crystal & symmetry & functional & remark & magnetic moment [μB per formula unit] \\
\hline
LiYbSn & F-43m & PBE & - & 0.00 \\
Cs₃K₂Mg₄F₁₃ & I4/mmm & r²SCAN+rVV10 & - & 0.00 \\
MnRh₂Cd₄ & P4/mmm & PBEsol & - & 0.00 \\
LaI & R-3m & r²SCAN+rVV10 & - & 0.00 \\
Ba₂Mg₆Si₃ & P-62m & r2SCAN & - & 0.00 \\
chalcopyrite-type ZnGeP₂ & - & r²SCAN+rVV10 & - & 0.00 \\
hexagonal LiCdBO₃ & - & r²SCANh & - & 0.00 \\
W₂SiB & Cmcm & r2SCAN & - & 0.00 \\
Sc₂FeZn₄Ge₂ & I4/mmm & r2SCAN & another spin order may be lower & 2.15 \\
CoNiCu₆Al₄ & C2/m & PBEsol & another spin order may be lower & 1.89 \\
Ta₃O₇F & Cmm2 & r²SCANh & - & 0.00 \\
Cu₄Ga₃FeS₈ & C2 & r2SCAN & another spin order may be lower & 4.99 \\
Ce₂Ir₄Si₃P & P4mm & PBE & - & 0.89 \\
P₄S₃ & R3m & r²SCAN+rVV10 & - & 0.00 \\
MgW₂O₆ & Pmn2₁ & r²SCAN+U & - & 0.00 \\
TmMg₄Tl₅ & P4/m & r2SCAN & 4f moments left out & 0.00 \\